Computed values

r2SCAN run on BaPd3Ag2 in P6/mmm finished: resistivity times mean free path along worst axis = 22.6 ×10⁻¹⁶ Ω m²
r2SCAN run on NbP (niobium monophosphide) in I4_1md finished: colour CIELAB (L*) = 76, colour CIELAB (a*) = 1, colour CIELAB (b*) = 4, colour CIELAB (C*) = 4
r2SCAN run on Fe5As4 in I4/m finished: Curie temperature = 779 K, mean field temperature = 1440 K, Curie Weiss temperature = 1360 K, magnon bandwidth = 711 meV
r2SCAN run on rhombohedral lead(II) zirconate in R3c finished: shear modulus = 55 GPa, Young's modulus = 136 GPa
HSE06 run on C12H12CuN12 in C2/c finished: sizes of the largest moments within atomic spheres (Cu) = 0.64 μB
HSE06 run on HgBeZn2S2Se2 in P2, +3% shear strain between [001] and [010] finished: lowest optical phonon at the zone centre (negative if imaginary) = 49.90 cm⁻¹
r2SCAN run on Ca2AuGa3 in Cm finished: permittivity at 633 nm (ε1) = -0.14, permittivity at 633 nm (ε2) = 23
r2SCAN run on Y4CoRh3 in P4/mmm finished: volume = 19.9 Å³ per atom